Calculated properties

Compound & Space group & Theory & Result \\
\hline
Ti3PSe3 & I4132 & r2SCAN & η$_Q$(Se) 0.17 \\
Cs$_3$PbHg$_2$Cl$_9$ & P$\bar{3}$m1 & r2SCAN+rVV10 & η$_Q$(Pb) 0.00 \\